crystal & symmetry & theory & remark & result \\
\hline
PtPd$_5$As & P4/mmm, #123 & r²SCAN & - & volume of the conventional unit cell (7 atoms) 109.9 Å³ \\
HfZr & P$\bar{6}$m2, #187 & PET-OMat-S (machine-learned potential) & - & volume of the conventional unit cell 45.80 Å³; number of formula units Z 1 \\
Pb$_3$CdSe$_4$ & R$\bar{3}$m, #166 & PBE & - & volume of the conventional unit cell (hexagonal axes) 687.7 Å³; number of formula units Z 3; volume per atom 28.65 Å³ \\
RhGa$_2$Al$_6$ & P$\bar{6}$2m, #189 & HSE06 & - & volume of the conventional unit cell 147.3 Å³; number of formula units Z 1 \\
AuSn$_4$Sb$_5$ & I4/mmm, #139 & r2SCAN+rVV10 & - & volume of the conventional unit cell 544.4 Å³; number of atoms in the cell 20 \\
HfTa$_2$C$_3$ & I4/mmm, #139 & PBEsol & - & volume of the conventional unit cell 135.9 Å³; number of formula units Z 2 \\
Cu$_2$Ni$_3$Ge$_2$ & R$\bar{3}$m, #166 & LDA & - & volume of the conventional unit cell (hexagonal axes) 243.0 Å³; number of formula units Z 3 \\
MnZnTe2 & R3m & PBEsol & not the ground state & volume of the conventional unit cell (hexagonal axes, 12 atoms) 350.2 Å³; volume per atom 29.19 Å³ \\
Hf4GaO8 & F-43m & CHGNet 0.3.0 (machine-learned potential) & - & volume of the conventional unit cell 799.0 Å³; number of atoms in the cell 52 \\
Ca$_4$ScV$_3$O$_{12}$ & Ia$\bar{3}$, #206 & r²SCAN & - & volume of the conventional unit cell (Z = 8) 2043 Å³ \\
AlP & P6$_3$/mmc, #194 & SevenNet-l3i5 (machine-learned potential) & doubtful: it relaxed to a cell whose proportions differ from the given one's by over 8% & volume of the conventional unit cell (4 atoms) 77.54 Å³ \\
Sn$_2$TiSe$_3$Te$_3$ & P3m1, #156 & optB88-vdW & - & volume of the conventional unit cell (9 atoms) 255.3 Å³ \\
Ta$_2$WVTe$_8$ & P3m1, #156 & r2SCAN+rVV10 & - & volume of the conventional unit cell 322.5 Å³; number of formula units Z 1; volume per atom 26.87 Å³ \\
Nd$_{2}$PbSi$_{2}$Se$_{8}$ & Cc & r2SCAN+rVV10 & - & volume of the conventional unit cell 1391 Å³; number of atoms in the cell 52 \\
SrCaSSe & R3m & AM05 & - & volume of the conventional unit cell (hexagonal axes, 12 atoms) 316.2 Å³ \\
KMg$_2$Zn$_2$Bi$_3$ & R$\bar{3}$m, #166 & PET-OMat-S (machine-learned potential) & - & volume of the conventional unit cell (hexagonal axes, Z = 3) 753.9 Å³ \\
Bi8TeSe5 & P2/m & PET-OMAD-S+D3(BJ) (machine-learned potential) & - & volume of the conventional unit cell 400.6 Å³; number of formula units Z 1; volume per atom 28.62 Å³ \\
Li$_2$CdSiS$_4$ & I$\bar{4}$2m, #121 & r2SCAN+rVV10 & - & volume of the conventional unit cell 302.9 Å³; number of atoms in the cell 16 \\
LuInSn$_2$ & P4/nmm, #129 & r2SCAN+SOC & - & volume of the conventional unit cell 196.1 Å³; number of atoms in the cell 8 \\
Al3InTe4 & Pm-3m & PBEsol+D3(BJ) & - & volume of the conventional unit cell 196.4 Å³; number of formula units Z 1 \\
Rb$_2$HgSnS$_4$ & C2, #5 & r2SCAN+rVV10 & - & volume of the conventional unit cell 463.7 Å³; number of formula units Z 2 \\
Ba$_5$OS$_4$ & I4, #79 & rev-vdW-DF2 & - & volume of the conventional unit cell 606.0 Å³; number of atoms in the cell 20 \\
Zr$_5$Ge$_3$ & P6$_3$/mcm, #193 & vdW-DF2 & - & volume of the conventional unit cell 339.2 Å³; number of formula units Z 2; volume per atom 21.20 Å³ \\
Ag6AmF12 & P-1 & r²SCAN & - & volume of the conventional unit cell (19 atoms) 300.4 Å³ \\
HfTaCSi & R3m, #160 & PBEsol & - & volume of the conventional unit cell (hexagonal axes, Z = 3) 173.7 Å³ \\
Ti$_2$WB$_2$C$_2$ & P$\bar{6}$m2, #187 & r2SCAN+rVV10 & - & volume of the conventional unit cell (Z = 1) 66.15 Å³ \\
Al$_{12}$Sb$_3$PAs$_8$ & Cm, #8 & PET-MAD-S 1.6 (machine-learned potential) & - & volume of the conventional unit cell (Z = 2) 1164 Å³ \\
CuAu-ordered CuAlS$_2$ & - & r²SCAN & - & volume of the conventional unit cell 73.28 Å³; number of formula units Z 1 \\
CaLaCd$_2$ & Fm$\bar{3}$m, #225 & HSE06 & - & volume of the conventional unit cell (Z = 4) 473.2 Å³; volume per atom 29.57 Å³ \\
Al$_2$AsSb & R3m, #160 & PET-OMat-S (machine-learned potential) & - & volume of the conventional unit cell (hexagonal axes) 321.6 Å³; number of formula units Z 3; volume per atom 26.80 Å³ \\
ThZn2Al2 & I4/mmm & r²SCAN & - & volume of the conventional unit cell (10 atoms) 189.6 Å³ \\
In$_7$PAs$_6$ & R3m, #160 & PBEsol & - & volume of the conventional unit cell (hexagonal axes) 1167 Å³; number of formula units Z 3 \\